formula, symmetry, theory, volume of the conventional unit cell (36 atoms) [Å³], volume per atom [Å³]
S8O, Pca2_1, r²SCAN+rVV10, 834.8, 23.19